Calculated properties

bismoclite (bismuth(III) oxychloride), Cl-site S / DFT-HSE06 (remark: further charges may be stable) / (3+/1+) CTL above the VBM: 1.30 eV / (3+/1+) CTL below the CBM: 2.28 eV / (1+/1-) CTL above the VBM: 1.48 eV / (1+/1-) CTL below the CBM: 2.10 eV
Ca3AsCl3 in Pm-3m, O on Cl's site / r2SCAN+rVV10 with HSE06 band edges (remark: further charges may be stable) / (0/1-) CTL above the VBM: 0.56 eV / (0/1-) CTL below the CBM: 2.17 eV
Li₃NbO₄ (trilithium niobate) in P2/c, O interstitial / r2SCAN with HSE06 band edges / (4+/3+) CTL above the VBM: 0.15 eV / (4+/3+) CTL below the CBM: 5.33 eV / (3+/2+) CTL above the VBM: 0.55 eV / (3+/2+) CTL below the CBM: 4.93 eV / (2+/1+) CTL above the VBM: 0.92 eV / (2+/1+) CTL below the CBM: 4.56 eV
huntite CaMg₃(CO₃)₄, Mg-site Al / DFT-HSE06 / (2-/3-) CTL above the VBM: 6.33 eV / (2-/3-) CTL below the CBM: 0.70 eV
Ca₂B₆O₁₁ (dicalcium hexaborate) in P2₁/c, O-site C, Wyckoff 4e, x = 0.11, y = 0.64, z = 0.03 / r2SCAN with HSE06 band edges (remark: further charges may be stable) / (1-/2-) CTL above the VBM: 5.16 eV / (1-/2-) CTL below the CBM: 2.36 eV
Sb₂(SO₄)₃ (antimonous sulfate) in P2₁/c, O interstitial / DD-RSH-CAM / (2+/0) CTL above the VBM: 2.50 eV / (2+/0) CTL below the CBM: 4.73 eV / (0/2-) CTL above the VBM: 2.64 eV / (0/2-) CTL below the CBM: 4.58 eV
BiF₅ (bismuth(V) fluoride) in I4/m, Bi-site Sb / r2SCAN+rVV10 with HSE06 band edges / (1+/0) CTL above the VBM: 1.39 eV / (1+/0) CTL below the CBM: 2.72 eV
LiTlNd₂Mo₄O₁₆ in C2/c, Nd vacancy defect / DFT-HSE06 (remark: 4f levels left out) / (2-/3-) CTL above the VBM: 1.26 eV / (2-/3-) CTL below the CBM: 2.55 eV
Cd₃TeS₂ in Fdd2, S antisite on the Cd site, crystallographic site 16b, atomic coordinates (0.02, 0.08, 0.51) / r2SCAN+rVV10 with HSE06 band edges (remark: further charges may be stable) / (2+/1+) CTL above the VBM: 0.12 eV / (2+/1+) CTL below the CBM: 1.55 eV / (1+/0) CTL above the VBM: 0.22 eV / (1+/0) CTL below the CBM: 1.45 eV / (0/1-) CTL above the VBM: 1.21 eV / (0/1-) CTL below the CBM: 0.46 eV
Ba₂Mg(BO₃)₂ in R3̄m, Mg antisite on the Ba site / r2SCAN with HSE06 band edges / (1+/0) CTL above the VBM: 0.88 eV / (1+/0) CTL below the CBM: 5.73 eV / (0/1-) CTL above the VBM: 4.72 eV / (0/1-) CTL below the CBM: 1.89 eV / (1-/2-) CTL above the VBM: 5.55 eV / (1-/2-) CTL below the CBM: 1.06 eV
Cu2CdGeSe3S in Cm, In on Cd's site / DD-RSH-CAM / (1+/0) CTL above the VBM: 1.38 eV / (1+/0) CTL below the CBM: 0.01 eV
hexagonal La2O3 in P-3m1, Ge on La's site next to Hf on La's site / DFT-r2SCAN (remark: the host may rearrange around Ge_La–Hf_La(0)) / (2+/0) CTL above the VBM: 2.54 eV
smirnite (Bi₂O₂(TeO₃)), O-site Cl, Wyckoff 4c, x = 0.21, y = 0.25, z = 0.35 / r2SCAN+rVV10 with HSE06 band edges / (1+/1-) CTL above the VBM: 2.75 eV / (1+/1-) CTL below the CBM: 0.39 eV
TiAs₂O₇ (titanium pyroarsenate) in C2/c, H interstitial defect / DFT-HSE06 / (1+/0) CTL above the VBM: 3.91 eV / (1+/0) CTL below the CBM: 0.67 eV
InAlN₂ in Pna2₁, Al vacancy defect / r2SCAN with HSE06 band edges (remark: further charges may be stable) / (3+/2+) CTL above the VBM: 1.07 eV / (3+/2+) CTL below the CBM: 1.71 eV / (2+/1+) CTL above the VBM: 1.63 eV / (2+/1+) CTL below the CBM: 1.15 eV / (1+/0) CTL above the VBM: 1.65 eV / (1+/0) CTL below the CBM: 1.13 eV
NbS₄ in C2/c, S-site N, Wyckoff position 8f (0.23, 0.31, 0.76) / r2SCAN+rVV10 with HSE06 band edges / (1+/0) CTL above the VBM: 0.23 eV / (1+/0) CTL below the CBM: 1.37 eV / (0/1-) CTL above the VBM: 0.93 eV / (0/1-) CTL below the CBM: 0.68 eV